When tetragonal BaPa2Se5 (barium protactinium selenide) (I4/mcm) is calculated with r2SCAN+rVV10, the centroid of the occupied Se 4p PDOS (E_F = 0) is -3.47 eV.

When Sn4As3 (R-3m) is calculated with r2SCAN+rVV10, the centroid of the occupied As 4p PDOS (E_F = 0) is -3.31 eV.

When Ag2AsSe5 (P1) is calculated with r2SCAN+rVV10, the centroid of the occupied Se 4p PDOS (E_F = 0) is -3.23 eV.

We ran r2SCAN+rVV10 on Y5AsTe4 (I4/mmm) and found that its centroid of the occupied Te 5s PDOS (E_F = 0) is -12.66 eV, its per-atom electron population of the occupied Te(5p) states is 4.5 and its centroid of the occupied Te 5p PDOS (E_F = 0) is -4.34 eV.

When monoclinic Rb3Ce2SnS6 (rubidium cerium tin sulfide) (C2/m) is calculated with r2SCAN+rVV10, the centroid of the occupied Sn 5s PDOS (E_F = 0) is -5.07 eV, the per-atom electron population of the occupied Sn(5p) states is 1.6, the per-atom electron population of the occupied S(3p) states is 4.8 and the centroid of the occupied S 3p PDOS (E_F = 0) is -2.40 eV.

We ran r²SCAN on monoclinic Ba2In2Ge2As (C2/m) and found that its centroid of the occupied Ge 4s PDOS (E_F = 0) is -7.80 eV, its per-atom electron population of the occupied Ge(4p) states is 3.0, its centroid of the occupied Ge 4p PDOS (E_F = 0) is -2.33 eV, its per-atom electron population of the occupied As(4s) states is 1.6, its centroid of the occupied As 4s PDOS (E_F = 0) is -9.97 eV and its per-atom electron population of the occupied As(4p) states is 4.4.

When rhombohedral Ag7SbTe6 (R3) is calculated with r2SCAN+rVV10, the centroid of the occupied Te 5s PDOS (E_F = 0) is -11.20 eV, the per-atom electron population of the occupied Te(5p) states is 4.5 and the centroid of the occupied Te 5p PDOS (E_F = 0) is -2.66 eV.

We ran r²SCAN on tetragonal Ti2SiAs3 (P-4m2) and found that its centroid of the occupied As 4p PDOS (E_F = 0) is -3.63 eV.

We ran r2SCAN+rVV10 on monoclinic Y3Te2S2 (C2/m) and found that its centroid of the occupied S 3p PDOS (E_F = 0) is -4.84 eV.

We ran r2SCAN+rVV10 on monoclinic CsAgPuSeS2 (P2_1/m) and found that its centroid of the occupied Pu 5f PDOS (E_F = 0) is -1.67 eV, its per-atom electron population of the occupied Se(4p) states is 4.7, its centroid of the occupied Se 4p PDOS (E_F = 0) is -2.20 eV, its per-atom electron population of the occupied S(3p) states is 4.6 and its centroid of the occupied S 3p PDOS (E_F = 0) is -2.59 eV.

We ran r²SCAN on tetragonal HfNbSi2As2 (P4mm) and found that its centroid of the occupied As 4s PDOS (E_F = 0) is -11.08 eV, its per-atom electron population of the occupied As(4p) states is 3.5 and its centroid of the occupied As 4p PDOS (E_F = 0) is -3.23 eV.

When orthorhombic La7PS5 (Cmcm) is calculated with r2SCAN+rVV10, the centroid of the occupied S 3p PDOS (E_F = 0) is -4.60 eV.